orthorhombic Hf3Ti2NbCoSb2 (space group Amm2) was studied in PBEsol+DMFT, where its electronic heat capacity coefficient γ equals 15.993 mJ/(mol K²). tetragonal SrRuPF (space group P4/nmm) was studied in PBEsol+DMFT, where its electronic heat capacity coefficient γ equals 3.352 mJ/(mol K²). tetragonal MoAl8 (space group I4/mmm) was studied in PBEsol+DMFT, where its electronic heat capacity coefficient γ equals 12.798 mJ/(mol K²). Within PBEsol+DMFT, tetragonal Nb2RuZn (space group P4/mmm) is found to have an electronic heat capacity coefficient γ of 7.432 mJ/(mol K²).